Calculated properties

According to r2SCAN, YLiS2 [R-3m] has an electronic contribution to the dielectric constant from r2SCAN of 5.36.
According to r2SCAN+rVV10, a hexagonal LaCu2(10-10)/cubic sodium fluoride (100) junction has a minimum atom–atom distance between film and substrate of 2.21 Å and an interface dipole of 1.76 eV.
According to r2SCAN shifted to the HSE06 gap, RhCuS2 [R-3m] has a long-wavelength refractive index of 3.18, a high-frequency relative permittivity of 10.1, an index of refraction n for 589 nm light of 3.87, a long-wavelength birefringence of 0.060, a 589 nm birefringence of 0.339 and a lowest photon energy with direct absorption coefficient α_dir ≥ 1 μm⁻¹ of 2.23 eV.
According to r2SCAN, a CuBC4N4(110) slab [P-43m] (terminated by N over C, from the bulk band edges) has an E_vac − E_VBM of 7.35 eV.
According to r2SCAN, Nb6Ta [I4/mmm] has a bulk modulus of 179 GPa.
According to r2SCAN, In2Y [Cmmm] has a cell volume per atom of 25.4 Å³ per atom.
According to r2SCAN+rVV10, HgNaCsSe2 [Cmme] has a second-order elastic constant C11 of 28.6 GPa, a second-order elastic constant C12 of 8.8 GPa, a second-order elastic constant C13 of 12.2 GPa, a second-order elastic constant C22 of 34.1 GPa, a second-order elastic constant C23 of 14.2 GPa and a second-order elastic constant C33 of 30.0 GPa.
According to HSE06, Cd4Ca4SiGe3 [I4mm] has a formation energy per atom of -0.43 eV per atom.
At the r2SCAN level, Ti4SiN3 [P63/mmc] (remark: without LO-TO splitting) shows a maximum zone-center phonon frequency (no LO-TO splitting) of 580 1/cm.
According to r2SCAN+SOC, electron transport in InP4N7 [Pmn21] has a thermopower at 900 K for a doping level of 1e+18 cm⁻³ of -763 μV K⁻¹, a thermopower at 900 K for a doping level of 1e+19 cm⁻³ of -564 μV K⁻¹, a thermopower at 900 K for a doping level of 1e+20 cm⁻³ of -367 μV K⁻¹ and a thermopower at 900 K for a doping level of 1e+21 cm⁻³ of -176 μV K⁻¹.
At the r2SCAN+rVV10 level, HgPdPr4 [F-43m] shows a mass per unit volume of 8.26 g/cm^3, an energy above the convex hull of competing phases of 8 meV atom⁻¹ and a density of states at the Fermi level of 0.72 per eV per atom.
According to r2SCAN, Pd2Ni2TiZrHfAs4 [Pm] has a n(As 4p) per atom summed over filled states of 3.8 and a normalized first moment of the occupied As 4p projected density of states about E_F of -4.31 eV.